formula, symmetry, system, theory, remark, defect formation energy at mid-gap [eV]
ordered MgSn₀.₅Si₀.₅P₂, I-4, "Sn vacancy (V_Sn), at the allowed chemical potentials that minimize its formation energy", r2SCAN with HSE06 band edges, further charges may be stable, 2.98